orthorhombic HfTiW (space group Imma) was studied in PBEsol+DMFT, where its electronic heat capacity coefficient γ equals 10.581 mJ/(mol K²). Within PBEsol+DMFT, tetragonal YTiGe (space group P4/nmm) is found to have an electronic heat capacity coefficient γ of 8.313 mJ/(mol K²). Within PBEsol+DMFT, tetragonal NbAuAl2 (space group P4/mmm) (keeping the NbRhAl2 lattice) is found to have an electronic heat capacity coefficient γ of 3.204 mJ/(mol K²). Within PBEsol+DMFT, tetragonal Ta2Nb2Ru (space group I4/mmm) is found to have an electronic heat capacity coefficient γ of 7.875 mJ/(mol K²). Within PBEsol+DMFT, tetragonal MoPt4 (space group I4/m) (-1.2% (001) biaxial strain) is found to have an electronic heat capacity coefficient γ of 10.375 mJ/(mol K²). cubic TaCoCu4 (space group F-43m) was studied in PBEsol+DMFT, where its electronic heat capacity coefficient γ equals 4.764 mJ/(mol K²). tetragonal TiFe2Ga (space group P4/mmm) was studied in PBEsol+DMFT, where its electronic heat capacity coefficient γ equals 21.368 mJ/(mol K²). Co4NiCu5 (space group P3m1) was studied in PBEsol+DMFT, where its electronic heat capacity coefficient γ equals 115.8 mJ/(mol K²). Within PBEsol+DMFT, tetragonal TiCdGa2 (space group P4/mmm) is found to have an electronic heat capacity coefficient γ of 3.784 mJ/(mol K²). Within PBEsol+DMFT, CoB (space group Pnma) is found to have an electronic heat capacity coefficient γ of 0.482 mJ/(mol K²). As measured, it has a Sommerfeld coefficient of 0.66 mJ/(mol K²). monoclinic Co4PtNi8(100) (space group C2/m) (film 3.9 angstroms in thickness) was studied in PBEsol+DMFT, where its electronic heat capacity coefficient γ equals 491.1 mJ/(mol K²). The (11-20) surface of W2MoCrN4 (space group P-6m2) (4.2 Å film) was studied in PBEsol+DMFT, where its electronic heat capacity coefficient γ equals 10.440 mJ/(mol K²). Within PBEsol+DMFT, tetragonal Cr5Ir(110) (space group P4/mmm) (film 6.0 angstroms in thickness) is found to have an electronic heat capacity coefficient γ of 26.106 mJ/(mol K²). tetragonal Hf2CoN2(001) (space group I4/mmm) (film 11.6 angstroms in thickness) was studied in PBEsol+DMFT, where its electronic heat capacity coefficient γ equals 7.980 mJ/(mol K²). Within PBEsol+DMFT, hexagonal Zr3NbC2N2 (space group P-6m2) is found to have an electronic heat capacity coefficient γ of 8.128 mJ/(mol K²). Within PBEsol+DMFT, the (10-10) surface of PdSn (space group P63/mmc) (3.5 Å film) is found to have an electronic heat capacity coefficient γ of 2.460 mJ/(mol K²). Within PBEsol+DMFT, cubic MoCo3 (space group Pm-3m) is found to have an electronic heat capacity coefficient γ of 18.472 mJ/(mol K²). tetragonal ZrTiSi(001) (space group I4/mmm) (film 14.7 angstroms in thickness) was studied in PBEsol+DMFT, where its electronic heat capacity coefficient γ equals 9.024 mJ/(mol K²). Within PBEsol+DMFT, trigonal Zr2Pd4ZnAl (space group P-3m1) is found to have an electronic heat capacity coefficient γ of 11.504 mJ/(mol K²). Within PBEsol+DMFT, MgZrRhIn (space group F-43m) is found to have an electronic heat capacity coefficient γ of 6.824 mJ/(mol K²). Within PBEsol+DMFT, ZrRuNiZn (space group Pmmm) is found to have an electronic heat capacity coefficient γ of 1.828 mJ/(mol K²). Within PBEsol+DMFT, orthorhombic TaRh2(001) (space group Pnma) (film 4.1 angstroms in thickness) is found to have an electronic heat capacity coefficient γ of 4.584 mJ/(mol K²). Within PBEsol+DMFT, tetragonal manganese aluminum (MnAl) (space group P4/mmm) (5 GPa) is found to have an electronic heat capacity coefficient γ of 41.78 mJ/(mol K²). tetragonal GdCo2Si2 (space group I4/mmm) was studied in PBEsol+DMFT, where its electronic heat capacity coefficient γ equals 8.235 mJ/(mol K²). rhombohedral Nb3N2(10-11) (space group R-3c) (film 4.3 angstroms in thickness) was studied in PBEsol+DMFT, where its electronic heat capacity coefficient γ equals 3.570 mJ/(mol K²). Within PBEsol+DMFT, Fe3As (space group Pm-3m) is found to have an electronic heat capacity coefficient γ of 177.08 mJ/(mol K²). Within PBEsol+DMFT, tetragonal Sr2RhFeSi2 (space group P-4m2) is found to have an electronic heat capacity coefficient γ of 15.384 mJ/(mol K²). trigonal LaNi2As2 (space group P-3m1) was studied in PBEsol+DMFT, where its electronic heat capacity coefficient γ equals 10.175 mJ/(mol K²). Within PBEsol+DMFT, orthorhombic Ni2Se (space group Cmcm) is found to have an electronic heat capacity coefficient γ of 12.363 mJ/(mol K²). Within PBEsol+DMFT, trigonal Mo2Si (space group P-31m) is found to have an electronic heat capacity coefficient γ of 3.390 mJ/(mol K²). tetragonal Ir2Ni3 (space group I4/mmm) was studied in PBEsol+DMFT, where its electronic heat capacity coefficient γ equals 21.620 mJ/(mol K²). monoclinic ordered MnP0.25As0.75 (space group Pm) was studied in PBEsol+DMFT, where its electronic heat capacity coefficient γ equals 21.28 mJ/(mol K²).